Simulation summary

compound; symmetry; method; result
CsK2AlF6; #14; r²SCAN; cell volume V (20 atoms) 346.2 Å³
Sr2CaTi3O9; Cmmm; LDA; "cell volume V (30 atoms) 340.9 Å³; volume per atom 11.36 Å³"
BaAgSb; #194; optB88-vdW; "cell volume V 196.6 Å³; number of formula units Z 2"
LaFeSi; P4/nmm; HSE06; "cell volume V 122.7 Å³; number of formula units Z 2"
Tm2GeTe; #166; r²SCAN; "cell volume V (hexagonal axes) 316.9 Å³; number of atoms in the cell 12"
ZrTe2; #164; PBE+D3(BJ); "cell volume V (Z = 1) 85.00 Å³; volume per atom 28.33 Å³"
KCu3Sb5; #191; r²SCAN; "cell volume V 230.9 Å³; number of atoms in the cell 9"
GeHfO3; #221; PBE; cell volume V (Z = 1) 67.90 Å³